First-principles data

Within GGA-PBEsol, Fe5Ni (P4/mmm) (uniaxial [001] strain of +3%) (remark: not the ground state) is found to have a wavenumber of the lowest-lying optical phonon at the Brillouin zone centre (negative if imaginary) of 80.44 cm-1.